Calculated properties

- Cd3GeO [#221]: MACE-MPA-0 (machine-learned potential) volume of the conventional unit cell 97.72 Å³, number of atoms in the cell 5
- Pd7SnGe2 [I4/mmm]: GGA-PBEsol volume of the conventional unit cell (Z = 2) 317.8 Å³
- PaCe3Sr4N8 [#166]: r²SCAN volume of the conventional unit cell (hexagonal axes) 825.1 Å³, number of atoms in the cell 48, volume per atom 17.19 Å³
- Ba2Ca2Zn2AsPBi2 [#8]: GGA-PBEsol volume of the conventional unit cell 569.2 Å³, number of formula units Z 2, volume per atom 28.46 Å³
- LiS8 [#12]: r2SCAN+D3(BJ) volume of the conventional unit cell 371.4 Å³, number of formula units Z 2
- Ti13Sc10N27 [#8]: r²SCAN volume of the conventional unit cell 1097 Å³, number of atoms in the cell 100
- Cd2SeTe [#156]: GGA-PBEsol volume of the conventional unit cell 124.7 Å³, number of atoms in the cell 4
- TaNb3AsSb3 [Pmm2]: r²SCAN volume of the conventional unit cell 162.9 Å³, number of formula units Z 1
- C10H6Cl6CuN2 [C2/c]: r2SCAN+rVV10 volume of the conventional unit cell 1425 Å³, number of formula units Z 4, volume per atom 14.25 Å³
- Ni4CoPd [#47]: GAM volume of the conventional unit cell 71.70 Å³, number of atoms in the cell 6
- SnGeAs2 [I-42d]: HSE volume of the conventional unit cell 403.8 Å³, number of atoms in the cell 16, volume per atom 25.24 Å³
- PtB [#139]: GGA-PBEsol volume of the conventional unit cell (Z = 4) 108.5 Å³
- LiOH·3H2O [#9]: r2SCAN+D4 volume of the conventional unit cell 389.8 Å³, number of atoms in the cell 48
- CoAlWTi3 [#38]: PET-OMat-S (machine-learned potential) volume of the conventional unit cell (Z = 4) 365.7 Å³
- cubic SnSrO3 [#221]: optB88-vdW volume of the conventional unit cell (5 atoms) 69.94 Å³, volume per atom 13.99 Å³
- KCdPS4 [I-4]: r²SCAN volume of the conventional unit cell 418.7 Å³, number of atoms in the cell 14, volume per atom 29.91 Å³